Simulation summary

According to PBEsol, In$_{4}$Mo [Immm, orthorhombic] has a volume of the unit cell of 232.8 Å³ and a number of formula units Z of 2. At the r²SCAN level, BiGaPt$_{6}$ [P4/mmm, tetragonal] shows a cell volume V (8 atoms) of 130.7 Å³. At the HSE06 level, AlGaBAs$_{2}$P [P1, triclinic] shows a cell volume of 224.3 Å³ and a number of atoms in the cell of 12. According to r²SCAN, CaBa$_{3}$GeN$_{4}$ [P-1, triclinic] has a cell volume of 364.7 Å³ and a number of formula units Z of 2. At the SevenNet-0 (machine-learned potential) level, TiZrHf$_{2}$N$_{4}$ [R3m, rhombohedral] shows a volume of the unit cell (hexagonal axes, 24 atoms) of 271.6 Å³. At the PBEsol level, BeZn3SeTe3 [Amm2] shows a unit-cell volume (Z = 2) of 400.2 Å³ and a volume per atom of 25.02 Å³. At the rVV10 level, B11 AuTi [P4/nmm, tetragonal] shows a volume of the unit cell of 69.92 Å³ and a number of atoms in the cell of 4. At the r²SCAN+U level, lead iron tantalate [Amm2, orthorhombic] shows a unit-cell volume of 260.8 Å³ and a number of atoms in the cell of 20. At the r²SCAN level, Al$_{3}$Sr [Cmcm, orthorhombic] shows a unit cell volume of 385.0 Å³ and a number of atoms in the cell of 16. According to BEEF-vdW, PtSn2S5Se [P3m1] (remark: doubtful: it relaxed to a cell whose proportions differ from the given one's by over 8%) has a cell volume V (9 atoms) of 222.9 Å³. At the MACE-MPA-0 (machine-learned potential) level, Pb$_{2}$Y$_{5}$O$_{12}$ [C2/m, monoclinic] shows a cell volume (38 atoms) of 562.2 Å³. According to r²SCAN, Hf$_{3}$Zn$_{4}$O$_{10}$ [Pmn2$_{1}$, orthorhombic] has a unit-cell volume of 413.4 Å³ and a number of formula units Z of 2. According to LDA, GaIn$_{2}$Sb$_{3}$ [I-4m2, tetragonal] has a cell volume V (12 atoms) of 380.5 Å³. According to GFN1-xTB (tight binding), In2Ga3BP6 [Pmm2] has a unit-cell volume of 259.5 Å³, a number of formula units Z of 1 and a volume per atom of 21.63 Å³. At the PBEsol level, HgCdMg$_{3}$SSe$_{4}$ [Pm, monoclinic] shows a unit cell volume of 527.2 Å³, a number of formula units Z of 2 and a volume per atom of 26.36 Å³. According to PBEsol, PbSnNb$_{6}$ [Pm-3, cubic] has a cell volume (8 atoms) of 147.2 Å³ and a volume per atom of 18.40 Å³.